Computed values

When a sheet of trigonal FePb2C6N6 [P-3, No. 147] (number of layers: 2) is calculated with r2SCAN+rVV10, the mean nearest-neighbour (NN) spacing is 1.373 Å, the vertical height h between the lowest and highest atoms is 11.62 Å and the average spacing between adjacent layers is 5.512 Å.

We ran DFT-r2SCAN on cubic Li3GaN2 [Ia-3, No. 206] ((110)-plane biaxial strain: -3%, cell clamped out of plane) and found that its mean nearest-neighbour (NN) spacing is 1.978 Å, its d_min(Li–first shell) is 1.990 Å and its distance from lithium to the furthest atom in its first coordination sphere is 2.498 Å.

We ran DFT-HSE06 on tetragonal ordered InP0.4As0.6 [I-4m2, No. 119] ((110)-plane biaxial strain: +1.6%, cell clamped out of plane) and found that its mean nearest-neighbour (NN) spacing is 2.629 Å, its d_min(P–first shell) is 2.600 Å and its distance from phosphorus to the furthest atom in its first coordination sphere is 2.601 Å.

We ran DFT-r2SCAN on the (100) surface of ScB4 [P4/mbm] (6.9 Å film) and found that its mean nearest-neighbour (NN) spacing is 1.804 Å, its slab thickness d between the centres of the outermost atoms is 5.976 Å and its shortest nearest-neighbor distance is 1.578 Å.